First-principles data

At the r2SCAN solubility by mass action in a pair-diffusion simulation level, 35 nm of Si with 2×10²⁰ cm⁻³ As on 1×10¹⁸ cm⁻³ B, after 3 s at 1000 °C shows an active dopant conc. (surface) of 8.14 10¹⁹ cm⁻³.
According to r2SCAN solubility by mass action in a pair-diffusion simulation, 45 nm of silicon doped with phosphorus to 1×10²¹ cm⁻³ over a background boron concentration of 1×10¹⁸ cm⁻³ following a 0.0027 s anneal at 1250 °C with 0.48 times the interstitial density has an active dopant conc. (surface) of 31.6 10¹⁹ cm⁻³.